Calculated properties

At the CHGNet 0.3.0 (machine-learned potential) level, In2SbAs (P-4m2) shows a volume of the conventional unit cell of 131.1 Å³, a number of formula units Z of 1 and a volume per atom of 32.78 Å³.
According to r2SCAN, MnV5O12 (C2) has a conventional cell volume of 483.8 Å³ and a number of formula units Z of 2.
At the r2SCAN level, CaO2 (Pna21) shows a cell volume of 148.8 Å³ and a number of formula units Z of 4.
At the r2SCAN level, BN (F-43m) shows a volume of the conventional unit cell (Z = 4) of 47.18 Å³.
According to MACE-MPA-0 (machine-learned potential), Ca2YAu2AgIn3 (Amm2) has a unit cell volume (18 atoms) of 435.3 Å³.
According to PBEsol, Ba2LuTaO6 (P4/mmm) has a unit cell volume (10 atoms) of 146.8 Å³ and a volume per atom of 14.68 Å³.
At the r2SCAN+U level, Ba2CrTaO6 (Fm-3m) shows a unit-cell volume of 523.6 Å³, a number of formula units Z of 4 and a volume per atom of 13.09 Å³.
According to r2SCAN, TiTaMo (C2/m) has a volume of the unit cell of 201.2 Å³ and a number of atoms in the cell of 12.
According to PBE, PbSn (I-4m2) has a unit-cell volume of 123.7 Å³, a number of formula units Z of 2 and a volume per atom of 30.93 Å³.
According to PBE, CoCu2 (I4/mmm) has a volume of the conventional unit cell (6 atoms) of 70.13 Å³.
At the PBEsol level, Pb2TiTaO6 (P4/mmm) shows a conventional cell volume of 127.1 Å³ and a number of atoms in the cell of 10.
At the HSE06 level, ZnTeO4 (P2/c) shows a unit-cell volume (12 atoms) of 134.5 Å³ and a volume per atom of 11.21 Å³.
At the PET-OMat-S (machine-learned potential) level, Mo5B6 (Cmmm) shows a unit cell volume of 218.7 Å³ and a number of formula units Z of 2.
At the r2SCAN+rVV10 level, Sc2SbTe (P63/mmc) shows a unit-cell volume of 201.9 Å³ and a number of atoms in the cell of 8.
According to PET-OMat-S+D3(BJ) (machine-learned potential), In2SeS (P-6m2) has a unit cell volume of 222.9 Å³, a number of atoms in the cell of 8 and a volume per atom of 27.86 Å³.
According to r2SCAN+D3(BJ)-ATM, Na3InI2Cl4 (P-1) has a volume of the unit cell of 288.2 Å³ and a number of atoms in the cell of 10.
According to PET-MAD-S 1.6+D3(BJ) (machine-learned potential), CsLiZrF6 (P-31c) has a cell volume V (Z = 2) of 327.6 Å³.
According to r2SCAN+D4, TiIF3 (Cmcm) has a unit cell volume (20 atoms) of 440.0 Å³ and a volume per atom of 22.00 Å³.
At the WC level, KScS2 (R-3m) shows a volume of the unit cell (hexagonal axes) of 268.9 Å³, a number of formula units Z of 3 and a volume per atom of 22.41 Å³.
At the r2SCAN+rVV10 level, YInS2 (C2) shows a unit-cell volume (48 atoms) of 1245 Å³.
According to r2SCAN, NaAgAsCl6 (C2) has a cell volume (18 atoms) of 462.6 Å³ and a volume per atom of 25.70 Å³.
At the SevenNet-l3i5 (machine-learned potential) level, MgZn2O3 (Pmm2) shows a unit cell volume of 148.1 Å³ and a number of atoms in the cell of 12.
According to r2SCAN+D3(BJ)-ATM, ordered ZnS0.25Se0.25Te0.5 (I-42m) has a volume of the conventional unit cell of 389.9 Å³, a number of atoms in the cell of 16 and a volume per atom of 24.37 Å³.
According to r2SCAN+rVV10, Cs2BiInBr6 (R-3) has a volume of the conventional unit cell (hexagonal axes) of 1181 Å³ and a number of formula units Z of 3.